| Crystal | Symmetry | Functional | Result |
|---|---|---|---|
| cubic double perovskite Sr2CrNbO6 | - | r2SCAN meta-GGA | volume of the unit cell 489.6 Å³; number of atoms in the cell 40 |
| NaY(PO4)F | C2/m | HSE06 hybrid DFT | volume of the unit cell (32 atoms) 386.2 Å³ |